HfSnO4 (P2_1/m, No. 11)
functional: PBEsol
unit cell volume (12 atoms): 244.0 Å³

SnZnO2 (P4/nmm, No. 129)
functional: rev-vdW-DF2
unit-cell volume: 120.9 Å³
number of formula units Z: 2

AuCoS2 (R-3m, No. 166)
functional: SCAN+rVV10
conventional cell volume (hexagonal axes): 198.9 Å³
number of formula units Z: 3

CaGa6 (P4/mmm, No. 123)
functional: HSEsol
unit-cell volume: 136.7 Å³
number of atoms in the cell: 7
volume per atom: 19.52 Å³

AgCu2TaSe4 (Pma2, No. 28)
functional: r2SCAN
volume of the conventional unit cell: 398.1 Å³
number of atoms in the cell: 16

AgHg2GaSe4 (I-42m, No. 121)
functional: PBEsol
conventional cell volume (Z = 2): 424.2 Å³
volume per atom: 26.51 Å³

La2Al3I12Br3 (C2, No. 5)
functional: r2SCAN
unit cell volume (Z = 2): 2790 Å³

Pd12AuPb3 (P4/mmm, No. 123)
functional: PET-OMat-S (machine-learned potential)
volume of the unit cell: 272.1 Å³
number of atoms in the cell: 16

Tl2Ga2SeTeS2 (Pma2, No. 28)
functional: PBEsol
cell volume V: 405.3 Å³
number of formula units Z: 2
volume per atom: 25.33 Å³

In7GaWSe7 (P3m1, No. 156)
functional: rev-vdW-DF2
cell volume V: 441.7 Å³
number of formula units Z: 1
volume per atom: 27.61 Å³

ScGa3O6 (R3)
functional: r2SCAN
unit cell volume (hexagonal axes): 305.4 Å³
number of formula units Z: 3
volume per atom: 10.18 Å³

ordered Sn0.25Si0.75 (P-6m2, No. 187)
functional: GFN1-xTB (tight binding)
unit cell volume (8 atoms): 194.0 Å³

NaAcPo2 (P-3m1, No. 164)
functional: HSE06
unit cell volume: 160.5 Å³
number of atoms in the cell: 4

Cd3AsP (Cmme)
functional: PBE
cell volume V (Z = 4): 514.7 Å³
volume per atom: 25.73 Å³

ZrTaCoSi2 (I-4m2, No. 119)
functional: PBEsol
unit cell volume: 155.3 Å³
number of atoms in the cell: 10

AuNi3Sn4 (P2/m)
functional: PBEsol
volume of the conventional unit cell: 144.1 Å³
number of atoms in the cell: 8

Pd2B (P-3m1, No. 164)
functional: PBEsol
unit cell volume (Z = 1): 37.41 Å³
volume per atom: 12.47 Å³

BaSrCl4 (Pmc21)
functional: r2SCAN+rVV10
cell volume: 325.9 Å³
number of formula units Z: 2

Os2Co3Ge (P-3m1, No. 164)
functional: PBEsol
unit-cell volume: 72.30 Å³
number of formula units Z: 1

ZnS (P63mc)
functional: MACE-MPA-0 (machine-learned potential)
unit-cell volume (32 atoms): 646.9 Å³

beta-BaZrP2O8
functional: r2SCAN
unit cell volume: 181.8 Å³
number of atoms in the cell: 12

Ru2B (P-3m1, No. 164)
functional: r2SCAN
unit cell volume: 34.38 Å³
number of formula units Z: 1
volume per atom: 11.46 Å³

Pt3Pd3Ag3CdIn2 (Cmm2, No. 35)
functional: LDA
unit cell volume (Z = 2): 381.2 Å³

K3Sn3BiAs2 (Cmc21)
functional: r2SCAN
volume of the unit cell: 1220 Å³
number of atoms in the cell: 36

LiBF4 (P3_121, No. 152)
functional: r2SCAN
volume of the conventional unit cell (Z = 3): 219.2 Å³

B1 NaCl
functional: PBE+D3
unit cell volume: 181.3 Å³
number of atoms in the cell: 8
volume per atom: 22.66 Å³

ordered Rb0.5K0.5AuSe0.5S0.5 (Amm2, No. 38)
functional: PBEsol
cell volume V: 354.0 Å³
number of atoms in the cell: 12

Fe6Ge2B (P-62m)
functional: r2SCAN
volume of the unit cell (Z = 1): 102.2 Å³
volume per atom: 11.36 Å³

In5BN6 (Cm, No. 8)
functional: GFN1-xTB (tight binding)
unit cell volume: 367.6 Å³
number of formula units Z: 2

Rb2HgO2 (I4/mmm)
functional: r2SCAN+rVV10
volume of the unit cell: 236.4 Å³
number of formula units Z: 2

SnSi4C5 (I-4m2, No. 119)
functional: PBEsol
unit cell volume: 226.4 Å³
number of formula units Z: 2

CaPdAl6 (P4/mmm, No. 123)
functional: MACE-MPA-0 (machine-learned potential)
volume of the conventional unit cell (Z = 1): 155.6 Å³